DFT results

* Mn4Se3S [Pm-3m]: r2SCAN+rVV10 unit cell volume (8 atoms) 152.2 Å³
* Mn3PtCu2Sb3 [No. 156]: DFT (PBEsol) conventional cell volume 165.9 Å³, number of atoms in the cell 9, volume per atom 18.43 Å³